First-principles data

Compound; Symmetry; Theory; Absorptive part ε_2 of the interband dielectric function averaged from 800 to 2500 nm
La2ZnSb4; #115; r2SCAN+rVV10; 14
MnPdCu6; #187; DFT-r2SCAN; 37
TiPd2Pt; #63; DFT-r2SCAN; 33
cobalt ditelluride; #164; r2SCAN+rVV10; 24
V3Ru4Ge; #47; DFT-r2SCAN; 36
Ca2PdSb2; #12; r2SCAN+rVV10; 14
AgIrTe4; #10; r2SCAN+rVV10; 27
ScCoIr2B2; #65; DFT-r2SCAN; 26
Pd3Pt2Al; #65; DFT-r2SCAN; 54
La4AuBr5; #12; r2SCAN+rVV10; 8.3